| formula | symmetry | case | functional | result |
|---|---|---|---|---|
| Cu3Au-type Ni₃Mn | - | (001) in-plane biaxial strain of -0.8% | HSE06 hybrid DFT | lowest optical phonon frequency at Γ (imaginary shown as negative) 205.2 cm-1 |
| tetragonal BiIn₂Pt₉ | P4/mmm, no. 123 | - | r2SCAN meta-GGA | closest Pt–In contact distance 2.81 angstrom; dNN(Pt–Pt) 2.82 angstrom; closest Pt–Bi contact distance 2.86 angstrom |
| tetragonal Cr₃O₄ (trichromium tetroxide) | I4₁/amd, no. 141 | absolute temperature 300 K | r2SCAN+U | phonon frequency at which cumulative κ_lat reaches 50% of the total 62 cm-1; phonon frequency at which cumulative κ_lat reaches 90% of the total 222 cm-1 |
| cubic Al₂Ca₃Si₃O₁₂ | Ia3̄d, no. 230 | aluminum-on-calcium antisite defect (AlCa) | r2SCAN with HSE06 band edges | no. of unpaired electrons for defect charge +1 0.00; no. of unpaired electrons for defect charge 0 1; no. of unpaired electrons for defect charge -1 0.00 |
| Cu₂HgSiS₄ (010)/CuGaS₂ (101) stack | - | - | r2SCAN+rVV10 with HSE06 band edges | VBO (Cu₂HgSiS₄ − CuGaS₂) -0.259 eV; CBO (Cu₂HgSiS₄ − CuGaS₂) -0.802 eV |
| tetragonal InZr₂Y | P4/mmm, no. 123 | - | r2SCAN meta-GGA | spectral width of the hyperbolic regime 0.00 eV; ⟨ε2^inter⟩ (800–2500 nm) 42 |
| orthorhombic GaBaKTe₃ | Cmcm, no. 63 | - | r2SCAN+rVV10 | absolute value of the nuclear quadrupole coupling constant of barium 32.2 MHz; highest zero-field quadrupole resonance frequency of the Ba nuclei 17.3 MHz; Vzz(Ga) -8.09 ×10²¹ V/m²; EFG asymmetry (Ga) 0.41; absolute value of the nuclear quadrupole coupling constant of gallium 33.5 MHz; highest zero-field quadrupole resonance frequency of the Ga nuclei 17.2 MHz |
| triclinic Sc₃AuO₆ | P1̄, no. 2 | absolute temperature 300 K | r2SCAN meta-GGA | phononic part of the thermal conductivity for heat flow along the crystallographic a axis 9.1 W/(m K); κL along b 8.0 W/(m K); c-axis phonon thermal conductivity kph 5.8 W/(m K) |